DFT results

VNbO4 (space group P-4m2) by PBEsol => unit cell volume (6 atoms) 58.84 Å³
sodium hexafluorozirconate(IV) (space group P-31m) by PET-MAD-S 1.6 (machine-learned potential) => unit cell volume 123.9 Å³, number of atoms in the cell 9
CuAu-ordered InGaSb2 by PET-MAD-S 1.6+D3(BJ) (machine-learned potential) => unit cell volume 125.5 Å³, number of formula units Z 1, volume per atom 31.38 Å³
Zn6Sc5N9 (space group R-3m) by r2SCAN => unit cell volume (hexagonal axes) 682.8 Å³, number of formula units Z 3
Ac3Au2Si2 (space group Immm) by r2SCAN => unit cell volume (14 atoms) 394.7 Å³, volume per atom 28.19 Å³
FrK2AgAu2Bi2 (space group C2/m) by PBEsol => unit cell volume 518.0 Å³, number of atoms in the cell 16, volume per atom 32.37 Å³
AsP2S6 (space group P-31m) by rev-vdW-DF2 => unit cell volume (9 atoms) 171.8 Å³
Ga16RhSn6SbO40 (space group P1) by r²SCANh => unit cell volume 756.5 Å³, number of formula units Z 1